DFT results

With r2SCAN + SOC, we obtain for holes in BiMgO3 (P21/c) a thermoelectric power at 900 K and a carrier density of 1e+18 cm⁻³ of 778 μV K⁻¹, a thermoelectric power at 900 K and a carrier density of 1e+19 cm⁻³ of 583 μV K⁻¹, a thermoelectric power at 900 K and a carrier density of 1e+20 cm⁻³ of 385 μV K⁻¹ and a thermoelectric power at 900 K and a carrier density of 1e+21 cm⁻³ of 188 μV K⁻¹. With r2SCAN + SOC, we obtain for electrons in SrTiGeO5 (P21/c) a thermoelectric power at 900 K and a carrier density of 1e+18 cm⁻³ of -770 μV K⁻¹, a thermoelectric power at 900 K and a carrier density of 1e+19 cm⁻³ of -571 μV K⁻¹, a thermoelectric power at 900 K and a carrier density of 1e+20 cm⁻³ of -376 μV K⁻¹ and a thermoelectric power at 900 K and a carrier density of 1e+21 cm⁻³ of -196 μV K⁻¹. Calculations on holes in the valence band of RbCdZrF7 (Cmcm) with r2SCAN + SOC (remark: The holes are so heavy that they may hop rather than move in bands, which the calculation assumes) yield a thermoelectric power at 900 K and a carrier density of 1e+18 cm⁻³ of 824 μV K⁻¹, a thermoelectric power at 900 K and a carrier density of 1e+19 cm⁻³ of 626 μV K⁻¹, a thermoelectric power at 900 K and a carrier density of 1e+20 cm⁻³ of 427 μV K⁻¹ and a thermoelectric power at 900 K and a carrier density of 1e+21 cm⁻³ of 224 μV K⁻¹. With HSE06 + SOC, we obtain for electron carriers in Li8PbO6 (R-3) a thermoelectric power at 900 K and a carrier density of 1e+18 cm⁻³ of -596 μV K⁻¹, a thermoelectric power at 900 K and a carrier density of 1e+19 cm⁻³ of -398 μV K⁻¹, a thermoelectric power at 900 K and a carrier density of 1e+20 cm⁻³ of -209 μV K⁻¹ and a thermoelectric power at 900 K and a carrier density of 1e+21 cm⁻³ of -67 μV K⁻¹. With HSE06 + SOC, we obtain for holes in the valence band of CaBi2SnO6 (R3) (remark: The holes are so heavy that they may hop rather than move in bands, which the calculation assumes) a thermoelectric power at 900 K and a carrier density of 1e+18 cm⁻³ of 864 μV K⁻¹, a thermoelectric power at 900 K and a carrier density of 1e+19 cm⁻³ of 666 μV K⁻¹, a thermoelectric power at 900 K and a carrier density of 1e+20 cm⁻³ of 467 μV K⁻¹ and a thermoelectric power at 900 K and a carrier density of 1e+21 cm⁻³ of 269 μV K⁻¹. Calculations on electron carriers in Cs2PdI2Br4 (I4/mmm) with HSE06 + SOC yield a thermoelectric power at 900 K and a carrier density of 1e+18 cm⁻³ of -604 μV K⁻¹, a thermoelectric power at 900 K and a carrier density of 1e+19 cm⁻³ of -422 μV K⁻¹, a thermoelectric power at 900 K and a carrier density of 1e+20 cm⁻³ of -234 μV K⁻¹ and a thermoelectric power at 900 K and a carrier density of 1e+21 cm⁻³ of -65 μV K⁻¹. With HSE06 + SOC, we obtain for electron carriers in Ca4Al6O13 (I-43m) a thermoelectric power at 900 K and a carrier density of 1e+18 cm⁻³ of -541 μV K⁻¹, a thermoelectric power at 900 K and a carrier density of 1e+19 cm⁻³ of -344 μV K⁻¹ and a thermoelectric power at 900 K and a carrier density of 1e+20 cm⁻³ of -161 μV K⁻¹. Calculations on holes in the valence band of InTiF5 (Immm) with r2SCAN+U + SOC yield a thermoelectric power at 900 K and a carrier density of 1e+18 cm⁻³ of 715 μV K⁻¹, a thermoelectric power at 900 K and a carrier density of 1e+19 cm⁻³ of 517 μV K⁻¹, a thermoelectric power at 900 K and a carrier density of 1e+20 cm⁻³ of 320 μV K⁻¹ and a thermoelectric power at 900 K and a carrier density of 1e+21 cm⁻³ of 133 μV K⁻¹. With r2SCAN + SOC, we obtain for holes in the valence band of MgCuP (Pnma) (remark: The undoped crystal's own electrons and holes change the coefficient by 10 μV/K or more up to 10¹⁸ per cm³ at 300 K, up to 10¹⁹ at 600 K and up to 10²⁰ at 900 K, and the second set's often at heavier doping and lower temperature too. Those values, of which some even have their sign reversed, hang on the gap, and on giving electrons and holes the same relaxation time. r2SCAN usually makes a gap too narrow. HSE06 gives these bands a gap of 0.50 eV) a thermoelectric power at 900 K and a carrier density of 1e+18 cm⁻³ of -5 μV K⁻¹, a thermoelectric power at 900 K and a carrier density of 1e+19 cm⁻³ of 48 μV K⁻¹, a thermoelectric power at 900 K and a carrier density of 1e+20 cm⁻³ of 200 μV K⁻¹ and a thermoelectric power at 900 K and a carrier density of 1e+21 cm⁻³ of 88 μV K⁻¹. With HSE06 + SOC, we obtain for electron carriers in Cs2TiF6 (Fm-3m) (remark: The electrons are so heavy that they may hop rather than move in bands, which the calculation assumes) a thermoelectric power at 900 K and a carrier density of 1e+18 cm⁻³ of -880 μV K⁻¹, a thermoelectric power at 900 K and a carrier density of 1e+19 cm⁻³ of -682 μV K⁻¹, a thermoelectric power at 900 K and a carrier density of 1e+20 cm⁻³ of -483 μV K⁻¹ and a thermoelectric power at 900 K and a carrier density of 1e+21 cm⁻³ of -282 μV K⁻¹. With r2SCAN + SOC, we obtain for electron carriers in Ca2Zr7O16 (R-3) a thermoelectric power at 900 K and a carrier density of 1e+18 cm⁻³ of -799 μV K⁻¹, a thermoelectric power at 900 K and a carrier density of 1e+19 cm⁻³ of -601 μV K⁻¹, a thermoelectric power at 900 K and a carrier density of 1e+20 cm⁻³ of -402 μV K⁻¹ and a thermoelectric power at 900 K and a carrier density of 1e+21 cm⁻³ of -204 μV K⁻¹. With r2SCAN + SOC, we obtain for electron carriers in YAgZnF6 (P-31c) a thermoelectric power at 900 K and a carrier density of 1e+18 cm⁻³ of -561 μV K⁻¹, a thermoelectric power at 900 K and a carrier density of 1e+19 cm⁻³ of -364 μV K⁻¹ and a thermoelectric power at 900 K and a carrier density of 1e+20 cm⁻³ of -180 μV K⁻¹. Calculations on electron carriers in ZnAlBS4 (I-4) with r2SCAN + SOC yield a thermoelectric power at 900 K and a carrier density of 1e+18 cm⁻³ of -657 μV K⁻¹, a thermoelectric power at 900 K and a carrier density of 1e+19 cm⁻³ of -460 μV K⁻¹, a thermoelectric power at 900 K and a carrier density of 1e+20 cm⁻³ of -275 μV K⁻¹ and a thermoelectric power at 900 K and a carrier density of 1e+21 cm⁻³ of -122 μV K⁻¹. With r2SCAN + SOC, we obtain for electron carriers in CsTh2(PO4)3 (C2/c) (remark: The electrons are so heavy that they may hop rather than move in bands, which the calculation assumes) a thermoelectric power at 900 K and a carrier density of 1e+18 cm⁻³ of -850 μV K⁻¹, a thermoelectric power at 900 K and a carrier density of 1e+19 cm⁻³ of -652 μV K⁻¹, a thermoelectric power at 900 K and a carrier density of 1e+20 cm⁻³ of -453 μV K⁻¹ and a thermoelectric power at 900 K and a carrier density of 1e+21 cm⁻³ of -253 μV K⁻¹. With HSE06 + SOC, we obtain for holes in the valence band of CuBSeS (Cc) a thermoelectric power at 900 K and a carrier density of 1e+18 cm⁻³ of 626 μV K⁻¹, a thermoelectric power at 900 K and a carrier density of 1e+19 cm⁻³ of 429 μV K⁻¹, a thermoelectric power at 900 K and a carrier density of 1e+20 cm⁻³ of 248 μV K⁻¹ and a thermoelectric power at 900 K and a carrier density of 1e+21 cm⁻³ of 126 μV K⁻¹. Calculations on holes in the valence band of SiAs4Se8 (F-43m) with HSE06 + SOC yield a thermoelectric power at 900 K and a carrier density of 1e+18 cm⁻³ of 516 μV K⁻¹, a thermoelectric power at 900 K and a carrier density of 1e+19 cm⁻³ of 512 μV K⁻¹, a thermoelectric power at 900 K and a carrier density of 1e+20 cm⁻³ of 318 μV K⁻¹ and a thermoelectric power at 900 K and a carrier density of 1e+21 cm⁻³ of 130 μV K⁻¹. Calculations on holes in the valence band of CaMgSi (Pnma) with r2SCAN + SOC (remark: The undoped crystal's own electrons and holes change the coefficient by 10 μV/K or more up to 10¹⁸ per cm³ at 300 K, up to 10¹⁹ at 600 K and up to 10²⁰ at 900 K, and the second set's often at heavier doping and lower temperature too. Those values, of which some even have their sign reversed, hang on the gap, and on giving electrons and holes the same relaxation time. r2SCAN usually makes a gap too narrow. HSE06 gives these bands a gap of 0.29 eV) yield a thermoelectric power at 900 K and a carrier density of 1e+18 cm⁻³ of -25 μV K⁻¹, a thermoelectric power at 900 K and a carrier density of 1e+20 cm⁻³ of 145 μV K⁻¹ and a thermoelectric power at 900 K and a carrier density of 1e+21 cm⁻³ of 97 μV K⁻¹. With HSE06 + SOC, we obtain for electron carriers in La2Ti2O5Se2 (C2/m) a thermoelectric power at 900 K and a carrier density of 1e+18 cm⁻³ of -686 μV K⁻¹, a thermoelectric power at 900 K and a carrier density of 1e+19 cm⁻³ of -488 μV K⁻¹, a thermoelectric power at 900 K and a carrier density of 1e+20 cm⁻³ of -294 μV K⁻¹ and a thermoelectric power at 900 K and a carrier density of 1e+21 cm⁻³ of -134 μV K⁻¹. Calculations on holes in Sc2SnTe4 (C2/m) with r2SCAN + SOC (remark: The undoped crystal's own electrons and holes change the coefficient by 10 μV/K or more up to 10¹⁹ per cm³ at 300 K, up to 10²⁰ at 600 K and up to 10²⁰ at 900 K, and the second set's often at heavier doping and lower temperature too. Those values, of which some even have their sign reversed, hang on the gap, and on giving electrons and holes the same relaxation time. r2SCAN usually makes a gap too narrow. HSE06 gives these bands a gap of 0.27 eV) yield a thermoelectric power at 900 K and a carrier density of 1e+18 cm⁻³ of -44 μV K⁻¹, a thermoelectric power at 900 K and a carrier density of 1e+19 cm⁻³ of -31 μV K⁻¹, a thermoelectric power at 900 K and a carrier density of 1e+20 cm⁻³ of 74 μV K⁻¹ and a thermoelectric power at 900 K and a carrier density of 1e+21 cm⁻³ of 63 μV K⁻¹. Calculations on electron carriers in KYS2 (R-3m) with r2SCAN + SOC yield a thermoelectric power at 900 K and a carrier density of 1e+18 cm⁻³ of -687 μV K⁻¹, a thermoelectric power at 900 K and a carrier density of 1e+19 cm⁻³ of -489 μV K⁻¹, a thermoelectric power at 900 K and a carrier density of 1e+20 cm⁻³ of -294 μV K⁻¹ and a thermoelectric power at 900 K and a carrier density of 1e+21 cm⁻³ of -123 μV K⁻¹. With r2SCAN + SOC, we obtain for electron carriers in LuAuSi (P-6m2) (remark: The undoped crystal's own electrons and holes change the coefficient by 10 μV/K or more up to 10²¹ per cm³ at 300 K, up to 10²¹ at 600 K and up to 10²¹ at 900 K, and the second set's often at heavier doping and lower temperature too. Those values hang on the overlap, and on giving electrons and holes the same relaxation time. r2SCAN can close a real gap. HSE06 gives these bands no gap) a thermoelectric power at 900 K and a carrier density of 1e+18 cm⁻³ of -22 μV K⁻¹, a thermoelectric power at 900 K and a carrier density of 1e+19 cm⁻³ of -22 μV K⁻¹, a thermoelectric power at 900 K and a carrier density of 1e+20 cm⁻³ of -24 μV K⁻¹ and a thermoelectric power at 900 K and a carrier density of 1e+21 cm⁻³ of -38 μV K⁻¹. Calculations on electron carriers in Lu3BiO3 (C2/m) with r2SCAN + SOC (remark: The undoped crystal's own electrons and holes change the coefficient by 10 μV/K or more up to 10¹⁹ per cm³ at 300 K, up to 10²⁰ at 600 K and up to 10²¹ at 900 K, and the second set's often at heavier doping and lower temperature too. Those values, of which some even have their sign reversed, hang on the gap, and on giving electrons and holes the same relaxation time. r2SCAN usually makes a gap too narrow. HSE06 gives these bands a gap of 0.48 eV) yield a thermoelectric power at 900 K and a carrier density of 1e+18 cm⁻³ of 216 μV K⁻¹, a thermoelectric power at 900 K and a carrier density of 1e+19 cm⁻³ of 214 μV K⁻¹, a thermoelectric power at 900 K and a carrier density of 1e+20 cm⁻³ of 168 μV K⁻¹ and a thermoelectric power at 900 K and a carrier density of 1e+21 cm⁻³ of -136 μV K⁻¹. With HSE06 + SOC, we obtain for holes in the valence band of SrNb6O16 (Amm2) a thermoelectric power at 900 K and a carrier density of 1e+18 cm⁻³ of 766 μV K⁻¹, a thermoelectric power at 900 K and a carrier density of 1e+19 cm⁻³ of 567 μV K⁻¹, a thermoelectric power at 900 K and a carrier density of 1e+20 cm⁻³ of 370 μV K⁻¹ and a thermoelectric power at 900 K and a carrier density of 1e+21 cm⁻³ of 181 μV K⁻¹. With HSE06 + SOC, we obtain for holes in Sc2TiO5 (Cmcm) a thermoelectric power at 900 K and a carrier density of 1e+18 cm⁻³ of 766 μV K⁻¹, a thermoelectric power at 900 K and a carrier density of 1e+19 cm⁻³ of 568 μV K⁻¹, a thermoelectric power at 900 K and a carrier density of 1e+20 cm⁻³ of 371 μV K⁻¹ and a thermoelectric power at 900 K and a carrier density of 1e+21 cm⁻³ of 182 μV K⁻¹.